cubic cuprous oxide (Cu2O) in Pn-3m, #224, +1.5% biaxial strain in the (111) plane by PBEsol -> lowest optical phonon frequency at Γ (imaginary shown as negative) 57.71 cm⁻¹
3R-tungsten disulfide, W interstitial (W_i), in the growth that favours it most by r²SCAN+rVV10 with HSE06 band edges (remark: further charges may be stable) -> formation energy for E_F in the middle of the band gap 4.74 eV